DFT (r2SCAN) run on RhCaSi [P21/c] finished: unit-cell volume = 229.4 Å³, number of atoms in the cell = 12, volume per atom = 19.12 Å³
r²SCANh run on SrO2 [I4/mmm] finished: unit-cell volume (6 atoms) = 82.92 Å³
DFT-PBE run on TiHfSe4 [P-4m2] finished: unit-cell volume = 136.6 Å³, number of formula units Z = 1, volume per atom = 22.77 Å³
DFT (LDA) run on Sc2RuIr [P4/mmm] finished: unit-cell volume = 62.15 Å³, number of atoms in the cell = 4, volume per atom = 15.54 Å³
DFT (r2SCAN) run on Cs3PSe3 [R3m] finished: unit-cell volume (hexagonal axes) = 796.4 Å³, number of atoms in the cell = 21
hybrid DFT (HSE06) run on ZrAuIn [F-43m] finished: unit-cell volume (Z = 4) = 269.2 Å³, volume per atom = 22.44 Å³
DFT (r2SCAN) run on FeSeS [P213] finished: unit-cell volume (Z = 4) = 174.6 Å³
vdW-DF-cx run on MgAuZn2 [P4/mmm] finished: unit-cell volume = 63.70 Å³, number of atoms in the cell = 4, volume per atom = 15.93 Å³
DFT (r2SCAN) run on NiZrMg [P-62m] finished: unit-cell volume (9 atoms) = 155.1 Å³, volume per atom = 17.23 Å³
vdW-DF3-opt2 run on TaPO5 [P4/nmm] finished: unit-cell volume = 167.8 Å³, number of formula units Z = 2, volume per atom = 11.99 Å³
PET-OMat-S (machine-learned potential) run on HfSi2N4 [Pm] finished: unit-cell volume (Z = 2) = 174.9 Å³
DFT-PBEsol run on Al2Ta3Ti3C4 [P3m1] finished: unit-cell volume (12 atoms) = 152.4 Å³
DFT (r2SCAN) run on MoScB4 [R-3m] finished: unit-cell volume (hexagonal axes) = 341.3 Å³, number of atoms in the cell = 36
MACE-MPA-0+D3(BJ) (machine-learned potential) run on TaScO4 [C2/c] finished: unit-cell volume (24 atoms) = 266.4 Å³
EAM (force field) run on 4H-Ag [P63/mmc] finished: unit-cell volume (4 atoms) = 68.64 Å³
GFN1-xTB (tight binding) run on Pt finished: unit-cell volume = 69.19 Å³, number of atoms in the cell = 4